Calculated properties

formula; symmetry; theory; remark; E_f [eV atom⁻¹]; experimental value
YNi3Si2; No. 194; PET-OMat-S (machine-learned potential); -; -0.7; -
Cu3AgSn2S4Se2; P1; DFT-r2SCAN; -; -0.4; -
Ag5Cl2F3; No. 12; DFT-r2SCAN; -; -0.9; -
MgTi2Zn; No. 99; vdW-DF2; -; -0.1; -
La2NiSnS6; No. 14; r²SCAN+rVV10; -; -1.5; -
LaCo2Cu3; No. 191; DFT-r2SCAN; -; 0.1; -
LuScCu2O2Te2; No. 99; DFT-r2SCAN; -; -1.9; -
RbKCdPb; No. 40; DFT-r2SCAN; -; -0.3; -
MoPtNi2; No. 119; DFT (LDA); doubtful: it includes the strain energy of another functional's geometry; -0.2; -
MnNi2; I41/amd; MACE-MPA-0 (machine-learned potential); -; -0.1; -
YCu9Ag2; R-3m; DFT-r2SCAN; -; -0.1; -
NiPtCuSn; No. 47; DFT-r2SCAN; -; -0.2; -
Ba4NiP; P2/m; DFT-PBEsol; -; -0.4; -
LaAgAl; C2/m; DFT-r2SCAN; -; -0.4; -
ZrTi3Mo4Ge4; No. 6; DFT-r2SCAN; -; -0.5; -
Mn3GeBr8; No. 166; r²SCAN+U+rVV10; -; -1.1; -
PdBiSb; No. 129; r²SCAN+rVV10; -; -0.2; -
Mg2HgZn2O5; No. 160; MACE-MPA-0 (machine-learned potential); -; -1.8; -
Sm2Cu3O6; No. 12; r²SCAN+U; -; -2.1; -
wurtzite MgTe; -; DFT-HSE06; -; -1.0; formation enthalpy = -208 kJ/mol (wurtzite (B4), 298 K)
BiN2F5; No. 71; rVV10; -; -1.4; -
KNaNb2O4F4; Pnma; r²SCANh; -; -3.1; -
BiTaO4; Pnna; B3LYP; -; -2.4; -
InBr3; No. 12; DFT (LDA); doubtful: it includes the strain energy of another functional's geometry; -1.1; formation enthalpy = -428.9 kJ/mol (298.15 K)